| Crystal | System | Theory | Remark | Result |
|---|---|---|---|---|
| amorphous As2Se3 | electrons trapped by the film itself, mean over sites | HSE06 | this method missed its lab check; a learned potential made the glass | ε_vert(-1→-2) − E_VBM 1.61 eV; vertical transition level (-1 → -2), depth below the conduction band minimum 0.29 eV |
| a-Si₃₃.₃₃O₆₆.₆₇ | substitutional Sr on the Si site (Sr_Si), site average | HSE06 | this method missed its lab check; a learned potential made the glass; HSE06 spreads holes too much in silica | ε_vert(-1→0) − E_VBM 1.46 eV; vertical transition level (-1 → 0), depth below the conduction band minimum 6.03 eV; ε_vert(-1→-2) − E_VBM 6.20 eV; vertical transition level (-1 → -2), depth below the conduction band minimum 1.30 eV; ε_vert(-2→-1) − E_VBM 2.46 eV; vertical transition level (-2 → -1), depth below the conduction band minimum 5.03 eV |
| a-Sr₂₀Ti₂₀O₆₀ | substitutional S on the O site (S_O), site average | HSE06 | this method missed its lab check; a learned potential made the glass | ε_vert(+1→0) − E_VBM 3.11 eV; vertical transition level (+1 → 0), depth below the conduction band minimum 1.70 eV; ε_vert(0→+1) − E_VBM 0.29 eV; vertical transition level (0 → +1), depth below the conduction band minimum 4.52 eV; ε_vert(-1→0) − E_VBM 2.92 eV; vertical transition level (-1 → 0), depth below the conduction band minimum 1.88 eV |
| a-Al₄₀O₆₀ | substitutional Rh on the Al site (Rh_Al), site average | HSE06 | this method missed its lab check; a learned potential made the glass | ε_vert(+1→0) − E_VBM 2.52 eV; vertical transition level (+1 → 0), depth below the conduction band minimum 2.94 eV; ε_vert(0→+1) − E_VBM 0.16 eV; vertical transition level (0 → +1), depth below the conduction band minimum 5.30 eV; ε_vert(0→-1) − E_VBM 4.68 eV; vertical transition level (0 → -1), depth below the conduction band minimum 0.79 eV |
| amorphous La2Hf2O7 | Pb on Hf's site, mean over sites | HSE06 | this method missed its lab check; a learned potential made the glass | ε_vert(-2→-1) − E_VBM 0.69 eV; vertical transition level (-2 → -1), depth below the conduction band minimum 4.64 eV |
| a-Hf₃₃.₃₃O₆₆.₆₇ | substitutional Si on the Hf site (Si_Hf), site average | HSE06 | this method missed its lab check; a learned potential made the glass; only 1 of 6 sites gave a value | ε_vert(-1→-2) − E_VBM 5.42 eV; vertical transition level (-1 → -2), depth below the conduction band minimum 0.01 eV |
| a-O0.5714In0.1429Ga0.1429Zn0.1429 | indium-site lead, mean of the individual site values | HSE06 | this method missed its lab check; a learned potential made the glass; only 3 of 6 sites gave a value; often inside a band | ε_vert(+1→0) − E_VBM 2.91 eV; vertical transition level (+1 → 0), depth below the conduction band minimum -0.22 eV |
| a-Zr₁₆.₆₇Si₁₆.₆₇O₆₆.₆₇ | substitutional C on the Si site (C_Si), site average | HSE06 | this method missed its lab check; a learned potential made the glass | ε_vert(-2→-1) − E_VBM 0.88 eV; vertical transition level (-2 → -1), depth below the conduction band minimum 4.69 eV |